LuYO3 (lutetium yttrium oxide) (space group No. 8) by r2SCAN => energy of formation -3.81 eV per atom
Bi2HgTe2Se2 (space group No. 166) by optB88-vdW => energy of formation -0.22 eV per atom
CsCu3Se2 (cesium copper selenide) (space group No. 164) by r2SCAN+rVV10 => energy of formation -0.48 eV per atom
Al2V2Re2O15 (aluminum vanadium rhenium oxide) (space group No. 166) by r2SCAN => energy of formation -2.35 eV per atom
Sr3NiH2O3 (space group Pmm2) by r2SCAN => energy of formation -1.87 eV per atom
LiTcO4 (lithium technetium oxide) (space group No. 186) by PBE => energy of formation -1.74 eV per atom
YV6Ge6 (space group P6/mmm) by r2SCAN => energy of formation -0.47 eV per atom
W2O3N2 (space group No. 59) by r2SCAN => energy of formation -1.39 eV per atom
SnSiO4 (space group I-4) by r2SCAN => energy of formation -2.24 eV per atom
SnS2 (tin sulfide) (space group No. 163) by r2SCAN+rVV10 => energy of formation -0.51 eV per atom [observed: SnS2 (P-3m1): formation enthalpy = -154 kJ/mol (298 K)]
ordered Hg0.5Zn0.5Se0.5Te0.5 (space group No. 160) by PET-OMat-S (machine-learned potential) => energy of formation -0.36 eV per atom
La2NH (space group R-3m) by r2SCAN => energy of formation -1.04 eV per atom
BeAl2S4 (beryllium aluminum sulfide) (space group No. 227) by PBE => energy of formation -1.05 eV per atom
CsNO2 (space group No. 63) by r2SCAN+rVV10 => energy of formation -1.04 eV per atom [observed: CsNO2 (Pm-3m): formation enthalpy = -369.45 kJ/mol (298.15 K)]
TaCr2C2 (tantalum chromium carbide) (space group No. 63) by r2SCAN => energy of formation -0.08 eV per atom
Li-Tb-Mg-Hg compound LiTbMgHg4 (space group No. 119) by PBEsol => energy of formation -0.43 eV per atom